Computed values

Crystal, Functional, Remark, Result
Fm-3m SrO(100) on Pnma Sr2Sn(100), r²SCAN+rVV10 with HSE06 band edges, -, VBO (SrO relative to Sr₂Sn) -3.68 eV; CBO (SrO relative to Sr₂Sn) 0.564 eV
Gd₃GaO₆(110) [Cmc2₁]/BaMg₂P₂(101̄1) [P3̄m1] interface, r²SCAN+rVV10 with HSE06 band edges, 4f levels left out, VBO (Gd₃GaO₆ relative to BaMg₂P₂) -2.79 eV; CBO (Gd₃GaO₆ relative to BaMg₂P₂) 0.779 eV
Ge(110) [Fd3̄m]/HoAuSn(110) [F4̄3m] interface, r²SCAN+rVV10 with HSE06 band edges, 4f levels left out, VBO (Ge relative to HoAuSn) 0.0710 eV; CBO (Ge relative to HoAuSn) 0.702 eV
P3121 Se(10-10) on P-4m2 AlGaAs2(100) [zincblende (110)], r²SCAN+rVV10 with HSE06 band edges, -, VBO (Se relative to AlGaAs₂) 0.156 eV; CBO (Se relative to AlGaAs₂) -0.0188 eV